First-principles data

We ran GGA-PBEsol on orthorhombic NaSe (Cmce) and found that its unit cell volume (16 atoms) is 373.1 Å³.
We ran rev-vdW-DF2 on monoclinic HfTiZr2Se2O10 (Cm) and found that its unit cell volume is 418.6 Å³ and its number of atoms in the cell is 32.
We ran GGA-PBEsol on LaPt4Si (Cmmm) and found that its unit cell volume is 211.9 Å³ and its number of atoms in the cell is 12.
When ZrS (P4/nmm) is calculated with PET-OMAD-S (machine-learned potential), the unit cell volume (Z = 2) is 68.94 Å³ and the volume per atom is 17.24 Å³.